vanadyl diphosphate ((VO)₂P₂O₇) (space group Pbcn) was studied in r2SCAN+U, where its rms displacement u_rms of O along [100] at T = 298 K equals 0.088 Å, its square root of the b-axis mean-square displacement of O at 298 K equals 0.087 Å and its square root of the c-axis mean-square displacement (MSD) of O at 298 K equals 0.089 Å.
La2 Mn2 O3 Se2 (space group I4/mmm) was studied in DFT-r2SCAN, where its square root of the c-axis mean-square displacement (MSD) of La at 298 K equals 0.090 Å, its rms displacement of La perpendicular to c at 298 K equals 0.073 Å, its square root of the c-axis mean-square displacement (MSD) of Mn at 298 K equals 0.156 Å, its rms displacement of Mn perpendicular to c at 298 K equals 0.092 Å, its square root of the c-axis mean-square displacement (MSD) of O at 298 K equals 0.143 Å and its rms displacement of O perpendicular to c at 298 K equals 0.078 Å.
N2 Pt1 Se2 (space group C2/m) was studied in r2SCAN+rVV10, where its rms displacement u_rms of Pt along [100] at T = 298 K equals 0.067 Å, its square root of the b-axis mean-square displacement of Pt at 298 K equals 0.067 Å, its square root of the c-axis mean-square displacement (MSD) of Pt at 298 K equals 0.095 Å, its rms displacement u_rms of N along [100] at T = 298 K equals 0.304 Å, its square root of the b-axis mean-square displacement of N at 298 K equals 0.376 Å and its square root of the c-axis mean-square displacement (MSD) of N at 298 K equals 0.250 Å.
Within r2SCAN+rVV10, Ba1 S6 Sr5 (space group C2/m) is found to have an rms displacement u_rms of S along [100] at T = 298 K of 0.095 Å, a square root of the b-axis mean-square displacement of S at 298 K of 0.095 Å and a square root of the c-axis mean-square displacement (MSD) of S at 298 K of 0.095 Å.
Within r2SCAN+rVV10, TlRe3Se4Cl2 (space group P-1) is found to have an rms displacement u_rms of Se along [100] at T = 298 K of 0.092 Å, a square root of the b-axis mean-square displacement of Se at 298 K of 0.101 Å, a square root of the c-axis mean-square displacement (MSD) of Se at 298 K of 0.103 Å, an rms displacement u_rms of Cl along [100] at T = 298 K of 0.150 Å, a square root of the b-axis mean-square displacement of Cl at 298 K of 0.137 Å and a square root of the c-axis mean-square displacement (MSD) of Cl at 298 K of 0.111 Å.
Within DFT-r2SCAN, CrN (space group P63/mmc) is found to have a square root of the c-axis mean-square displacement (MSD) of Cr at 298 K of 0.049 Å, an rms displacement of Cr perpendicular to c at 298 K of 0.051 Å, a square root of the c-axis mean-square displacement (MSD) of N at 298 K of 0.057 Å and an rms displacement of N perpendicular to c at 298 K of 0.056 Å.
Within r2SCAN+U, Mo3 O14 P2 Sr1 (space group P2₁/m) is found to have an rms displacement u_rms of P along [100] at T = 298 K of 0.079 Å, a square root of the b-axis mean-square displacement of P at 298 K of 0.075 Å, a square root of the c-axis mean-square displacement (MSD) of P at 298 K of 0.069 Å, an rms displacement u_rms of O along [100] at T = 298 K of 0.107 Å, a square root of the b-axis mean-square displacement of O at 298 K of 0.120 Å and a square root of the c-axis mean-square displacement (MSD) of O at 298 K of 0.102 Å.
F12 Hf3 O1 Rb2 (space group R3̄m) was studied in DFT-r2SCAN, where its square root of the c-axis mean-square displacement (MSD) of F at 298 K equals 0.107 Å and its rms displacement of F perpendicular to c at 298 K equals 0.103 Å.